PET-OMat-S (machine-learned potential) gives Ca₂CuAgMnO₂S₂ in I4̄m2, #119 a lowest optical-branch frequency at the BZ center (negative for an imaginary mode) of -83.11 1/cm. DFT (r2SCAN) predicts that SrScSi₄N₇ in P6₃mc, #186 has an average Bader volume of Sr of 16.5 Å^3, an average Bader volume of Sc of 8.5 Å^3, an average Bader volume of Si of 3.3 Å^3 and an average Bader volume of N of 15.2 Å^3. PBEsol+DMFT predicts that the (112̄0) facet of RuPt in R3̄m, #166 (4.1-Å-thick slab) has a largest lasting magnetic moment of any d shell in the paramagnetic regime of 0.555 Bohr magnetons, a maximum short-time (τ = 0) d-shell moment of 1.732 Bohr magnetons and a quasiparticle mass enhancement of 1.314. DFT (r2SCAN) gives LaHfNi₂Si₂ in P3̄m1, #164 a Fermi-level density of states of 0.52 per eV per atom. DFT (r2SCAN) predicts that Ba₂CaZn₃ in Cmmm, #65 has a L* value of 81, a color coordinate a* of -2, a b* of 3 and a chroma (C*ab) of 3. hybrid DFT (HSE06) gives Nb3Sb2Te5 in I-43m a theoretical energy band gap of 1.3 eV. MACE-MPA-0 (machine-learned potential) predicts that Ga₂AlBSb₄ in P3m1, #156 has a lowest optical-branch frequency at the BZ center (negative for an imaginary mode) of 38.94 1/cm. r2SCAN+rVV10 gives YSbI₆ in C2, #5 a hole effective mass at 5° from the normal to the bc plane of 0.81 mₑ, an effective hole mass along a direction tilted 5° from the c axis of 1.5 mₑ and a hole effective mass along the b axis of 1.9 mₑ. DFT (r2SCAN) gives YAgInSn in Pmmm, #47 a Fermi-level density of states of 0.31 per eV per atom. DFT (r2SCAN) predicts that Sr₂Au₄SnSi₃ in P4̄m2, #115 has an Au–Si nearest-neighbor distance of 2.44 angstrom, an Au–Sn nearest-neighbor distance of 2.75 angstrom and a Sr–Au nearest-neighbor distance of 3.36 angstrom. DFT (r2SCAN) gives SrZnTe₂ in Pmn2₁, #31 a mean atomic volume of 33 Å³ per atom. HSE06 + SOC gives the Ge/Sn₀.₁₂₅Si₀.₈₇₅ heterojunction grown on Ge(001) a conduction band offset of the second layer with respect to the first layer of -0.484 eV and a theoretical Eg(first layer) of 0.716 eV. DFT (r2SCAN) gives Ni₂ZrIn in Pmma, #51 a ρλ along the worst axis of 36.7 ×10⁻¹⁶ Ω m². r2SCAN with HSE06 band edges predicts that V(S) in CuSCN in P6₃mc, #186 (in equilibrium with the host's decomposition products) has a defect formation energy with EF halfway between the VBM and CBM of 0.80 eV. rVV10 gives C₃₀H₃₂N₂O₂ in P1̄, #2 (remark: without LO-TO splitting) a maximum zone-center phonon frequency (no LO-TO splitting) of 3126 1/cm. hybrid DFT (HSE06) predicts that NaTl₃Br₄ in Cmmm, #65 (+3% strain along the [010] axis, no transverse cell relaxation) has a theoretical min. direct gap of 2.875 eV.